Calculated properties

Q: What does r²SCAN give for ThGaAl in P-6m2?
A: The partial DOS of Th 6d states at EF per eV and Th atom is 0.24, the partial DOS of Th 5f states at EF per eV and Th atom is 0.13, the partial DOS of Ga 4s states at EF per eV and Ga atom is 0.015, the partial DOS of Ga 4p states at EF per eV and Ga atom is 0.051 and the partial DOS of Al 3p states at EF per eV and Al atom is 0.074.

Q: What does r²SCAN+rVV10 give for Y4SbTe2S in P2/m, No. 10?
A: The partial DOS of Y 4d states at EF per eV and Y atom is 0.69, the partial DOS of Sb 5s states at EF per eV and Sb atom is 0.006, the partial DOS of Sb 5p states at EF per eV and Sb atom is 0.079, the partial DOS of Te 5s states at EF per eV and Te atom is 0.005, the partial DOS of Te 5p states at EF per eV and Te atom is 0.092 and the partial DOS of S 3p states at EF per eV and S atom is 0.039.

Task: estimate the r²SCAN result for Au11Ba in I41/amd, No. 141.
Answer: partial DOS of Ba 5d states at EF per eV and Ba atom 0.38 and partial DOS of Au 5d states at EF per eV and Au atom 0.085

Task: estimate the r²SCAN result for ZnCuPt in P3m1, No. 156.
Answer: partial DOS of Pt 5d states at EF per eV and Pt atom 0.20, partial DOS of Cu 3d states at EF per eV and Cu atom 0.082 and partial DOS of Zn 3d states at EF per eV and Zn atom 0.007